First-principles data

According to r2SCAN, hexagonal Be2Ru (P6_3/mmc) has an average on-site force constant of Ru of 195 N/m and an average on-site force constant of Be of 150 N/m.
According to r2SCAN, orthorhombic Ba5Ir2O10 (C222_1) has an average on-site force constant of Ba of 89 N/m, an average on-site force constant of Ir of 635 N/m and an average on-site force constant of O of 150 N/m.
At the r²SCAN+rVV10 level, Cs2Mn3S4 (Ibam) shows an average on-site force constant of Cs of 33 N/m, an average on-site force constant of Mn of 122 N/m and an average on-site force constant of S of 110 N/m.
At the r²SCAN+U level, orthorhombic K2CrCl5·H2O (Pnma) shows an average on-site force constant of K of 23 N/m, an average on-site force constant of Cr of 255 N/m, an average on-site force constant of O of 594 N/m, an average on-site force constant of H of 257 N/m and an average on-site force constant of Cl of 68 N/m.